Computed values

| formula | symmetry | method | remark | electron effective mass [m_e] |
|---|---|---|---|---|
| orthorhombic Ac1 H5 Os1 | Cmcm | r²SCAN | - | 0.81 |
| hexagonal yttrium fluoroselenide (YSeF) | P-6m2 | r²SCAN | - | 0.35 |
| triclinic La5 Lu3 O28 Si8 | P1 | PBEsol | doubtful: two programs disagree under PBEsol | 0.86 |
| triclinic F17 Sr4 Y3 | P1 | r²SCAN | - | 1.10 |
| orthorhombic Ca1 O2 S2 Sr3 | Cmmm | PBEsol | - | 0.41 |
| trigonal Ga5 In1 Sb6 | P3m1 | HSE06 | - | 0.04 |
| C14H8N6O4Pb | P21212 | r2SCAN+rVV10 | - | 5.40 |
| orthorhombic Ge3 Se1 Te2 | Pmmn | BEEF-vdW | doubtful | 0.15 |
| rhombohedral Ge1 Mg2 Se6 Si1 | R3 | PBEsol | doubtful: the gap is so narrow that the bands may be inverted | 0.30 |
| monoclinic K3 Nd2 Sb1 Te6 | C2/m | r2SCAN+rVV10 | - | 1.40 |
| tetragonal H2 Se1 Sr2 | I4/mmm | LDA | doubtful | 0.35 |